Calculated properties

Compound  Symmetry  measured  Method  Result
BaAuSi  P63/mmc  -  DFT (PBE)  mass density 7.30 g/cm^3; formation energy with respect to competing phases 43 meV/atom; cohesive energy of the solid 3.76 eV/atom; electronic DOS g(EF) 0.75 per eV per atom
Tl2BaSnTe4  I-42m  -  r²SCAN+rVV10  mass density 6.95 g/cm^3; cohesive energy of the solid 3.32 eV/atom
Hg3In2Te5Br2  Imm2, orthorhombic  -  r²SCAN+rVV10  mass density 6.32 g/cm^3; formation energy with respect to competing phases 32 meV/atom; cohesive energy of the solid 2.32 eV/atom
IrBe2  I4/mmm, tetragonal  -  r2SCAN meta-GGA  mass density 11.58 g/cm^3; formation energy with respect to competing phases 46 meV/atom; cohesive energy of the solid 5.47 eV/atom; electronic DOS g(EF) 0.19 per eV per atom
KBa2Nb3O10  I-4m2  -  r2SCAN meta-GGA  mass density 4.94 g/cm^3; formation energy with respect to competing phases 28 meV/atom; cohesive energy of the solid 6.32 eV/atom
K6Na(AsF6)7  P-3, trigonal  -  r²SCAN+rVV10  mass density 2.87 g/cm^3; formation energy with respect to competing phases 41 meV/atom; cohesive energy of the solid 3.80 eV/atom
FeZn3  I4/mmm  -  r2SCAN meta-GGA  mass density 7.90 g/cm^3; cohesive energy of the solid 2.23 eV/atom; electronic DOS g(EF) 0.518 per eV per atom
Ba3Ge2N2  P21/m  -  DFT (PBE)  mass density 5.27 g/cm^3; formation energy with respect to competing phases -16 meV/atom; cohesive energy of the solid 3.99 eV/atom; electronic DOS g(EF) 0.22 per eV per atom
AlPO4  I-4  AlPO4 (berlinite, hexagonal, P3121): density 2.618 g/cm³ (X-ray)  r2SCAN meta-GGA  mass density 1.69 g/cm^3; formation energy with respect to competing phases 22 meV/atom; cohesive energy of the solid 5.90 eV/atom
HeNiF3  Fm-3m, cubic  -  r²SCAN+U  mass density 3.79 g/cm^3
orthorhombic Y2TiO5  Pnma  -  r2SCAN meta-GGA  mass density 4.74 g/cm^3; formation energy with respect to competing phases -20 meV/atom; cohesive energy of the solid 7.13 eV/atom
Ba(NH2)2  I4_1/amd, tetragonal  Ba(NH2)2 (Cc): density 3.38 g/cm³ (pycnometry)  r2SCAN meta-GGA  mass density 2.77 g/cm^3; formation energy with respect to competing phases -75 meV/atom; cohesive energy of the solid 3.59 eV/atom
Ge5Te4I2  Cm, monoclinic  -  vdW-DF-cx  mass density 5.92 g/cm^3
HfMnSb  P6_3/mmc, hexagonal  -  r2SCAN meta-GGA  mass density 10.36 g/cm^3; formation energy with respect to competing phases 141 meV/atom; cohesive energy of the solid 4.32 eV/atom; electronic DOS g(EF) 0.56 per eV per atom
LiBe2P2N5  Cmc2_1, orthorhombic  -  r2SCAN meta-GGA  mass density 3.15 g/cm^3; formation energy with respect to competing phases 29 meV/atom; cohesive energy of the solid 5.05 eV/atom
Li2TeCl6  P-31m  -  r2SCAN meta-GGA  mass density 2.90 g/cm^3; cohesive energy of the solid 2.74 eV/atom